At the HSE06+D3 level, defect stannite HgIn2Te4 shows a high-frequency dielectric constant of 9.49. When HgIn2Te4 (I-42m) is measured, the electronic permittivity is 8.53 (defect stannite, single crystal, along c, 300 K, infrared reflectivity).
According to r²SCAN, YSc2N3 [P-3m1] has a high-frequency dielectric constant of 10.2, an ionic permittivity of 49.0, a n of 3.19, a birefringence Δn of 0.024, an electronic zero-frequency reflectivity R(0) of 0.274 and an electronic polarizability of 13.5 Å³ per formula unit.
According to HSE, Ba7Ca2Mn3V2O20 [R-3m] has a high-frequency dielectric constant of 3.94, a n of 1.98, a birefringence Δn of 0.093, an electronic zero-frequency reflectivity R(0) of 0.109 and an electronic polarizability of 59.9 Å³ per formula unit.
At the r2SCAN and r2SCAN+rVV10 level, SrTeSe2 [Pm] shows a high-frequency dielectric constant of 11.3, an ionic permittivity of 16.9, a n of 3.36, a birefringence Δn of 1.404, an electronic zero-frequency reflectivity R(0) of 0.293 and an electronic polarizability of 22.5 Å³ per formula unit.
According to r2SCAN+U and HSE06, La3MoO6 [R-3] has a high-frequency dielectric constant of 4.16, an ionic permittivity of 10.8, a n of 2.04, a birefringence Δn of 0.040, an electronic zero-frequency reflectivity R(0) of 0.117 and an electronic polarizability of 20.2 Å³ per formula unit.
At the r2SCAN+U and HSE06 level, Ni2AlO2(BO3) [Pbam] shows a high-frequency dielectric constant of 3.60, an ionic permittivity of 4.76, a n of 1.90, a birefringence Δn of 0.106, an electronic zero-frequency reflectivity R(0) of 0.096 and an electronic polarizability of 8.88 Å³ per formula unit.
At the HSE level, BeCdSi2P4 [I-4] shows a high-frequency dielectric constant of 8.85, a n of 2.97, a birefringence Δn of 0.025, an electronic zero-frequency reflectivity R(0) of 0.247 and an electronic polarizability of 26.1 Å³ per formula unit.
At the HSE level, GdLuO3 [Pnma] shows a high-frequency dielectric constant of 4.02, a n of 2.01, a birefringence Δn of 0.056, an electronic zero-frequency reflectivity R(0) of 0.112 and an electronic polarizability of 8.23 Å³ per formula unit.
According to HSE, Ca2CoWO6 [P21/c] has a high-frequency dielectric constant of 4.39, a n of 2.10, a birefringence Δn of 0.031, an electronic zero-frequency reflectivity R(0) of 0.125 and an electronic polarizability of 14.8 Å³ per formula unit.
At the HSE level, Y2HfO5 [Pnma] shows a high-frequency dielectric constant of 3.79, a n of 1.95, a birefringence Δn of 0.035, an electronic zero-frequency reflectivity R(0) of 0.103 and an electronic polarizability of 12.6 Å³ per formula unit.
At the HSE level, MgGaAlTe2Se2 [P1] shows a high-frequency dielectric constant of 6.19, a n of 2.49, a birefringence Δn of 0.087, an electronic zero-frequency reflectivity R(0) of 0.182 and an electronic polarizability of 30.2 Å³ per formula unit.
At the HSE level, MgCrO(PO4) [C2/c] shows a high-frequency dielectric constant of 3.18, a n of 1.78, a birefringence Δn of 0.151, an electronic zero-frequency reflectivity R(0) of 0.079 and an electronic polarizability of 8.97 Å³ per formula unit.
At the r²SCAN level, α-Sr2V2O7 [P-1] shows a high-frequency dielectric constant of 3.42, an ionic permittivity of 7.12, a n of 1.85, a birefringence Δn of 0.051, an electronic zero-frequency reflectivity R(0) of 0.089 and an electronic polarizability of 17.1 Å³ per formula unit.
According to HSE, KEuSiS4 [P21] has a high-frequency dielectric constant of 4.74, a n of 2.18, a birefringence Δn of 0.433, an electronic zero-frequency reflectivity R(0) of 0.137 and an electronic polarizability of 24.0 Å³ per formula unit.
According to HSE, Ga2CrSbO8 [Cmmm] has a high-frequency dielectric constant of 5.91, a n of 2.43, a birefringence Δn of 0.503, an electronic zero-frequency reflectivity R(0) of 0.174 and an electronic polarizability of 18.1 Å³ per formula unit.
At the r²SCAN level, B2 cesium auride shows a high-frequency dielectric constant of 5.10, an ionic permittivity of 3.44, a n of 2.26, a birefringence Δn of 0.000, an electronic zero-frequency reflectivity R(0) of 0.149 and an electronic polarizability of 10.8 Å³ per formula unit.
According to HSE, BaPdF4 [I4/mcm] has a high-frequency dielectric constant of 2.46, a n of 1.57, a birefringence Δn of 0.035, an electronic zero-frequency reflectivity R(0) of 0.049 and an electronic polarizability of 8.12 Å³ per formula unit.
According to HSE, Mn2PS6 [P-31m] has a high-frequency dielectric constant of 16.8, a n of 4.10, a birefringence Δn of 1.988, an electronic zero-frequency reflectivity R(0) of 0.369 and an electronic polarizability of 32.5 Å³ per formula unit.
At the r2SCAN and r2SCAN+rVV10 level, BaGeTe2 [C2/c] shows a high-frequency dielectric constant of 8.09, an ionic permittivity of 18.1, a n of 2.84, a birefringence Δn of 0.683, an electronic zero-frequency reflectivity R(0) of 0.230 and an electronic polarizability of 25.5 Å³ per formula unit.
At the r²SCAN level, Cu2SiS3 [Cmc21] shows a high-frequency dielectric constant of 7.83, an ionic permittivity of 1.74, a n of 2.80, a birefringence Δn of 0.144, an electronic zero-frequency reflectivity R(0) of 0.224 and an electronic polarizability of 17.4 Å³ per formula unit.
According to r²SCAN, La3UO6Cl3 [P63/m] has a high-frequency dielectric constant of 4.62, an ionic permittivity of 16.5, a n of 2.15, a birefringence Δn of 0.055, an electronic zero-frequency reflectivity R(0) of 0.133 and an electronic polarizability of 29.1 Å³ per formula unit.
At the r2SCAN+U and HSE06 level, Sr6Co5O15 [C2] shows a high-frequency dielectric constant of 4.80, an ionic permittivity of 16.4, a n of 2.19, a birefringence Δn of 0.544, an electronic zero-frequency reflectivity R(0) of 0.139 and an electronic polarizability of 43.6 Å³ per formula unit.
At the HSE level, CsCu2Cl3 [Cmcm] shows a high-frequency dielectric constant of 3.12, a n of 1.77, a birefringence Δn of 0.090, an electronic zero-frequency reflectivity R(0) of 0.077 and an electronic polarizability of 14.6 Å³ per formula unit.
At the r2SCAN+U and HSE06 level, Ca2NiMnO6 [P312] shows a high-frequency dielectric constant of 4.53, an ionic permittivity of 6.05, a n of 2.13, a birefringence Δn of 0.649, an electronic zero-frequency reflectivity R(0) of 0.130 and an electronic polarizability of 16.0 Å³ per formula unit.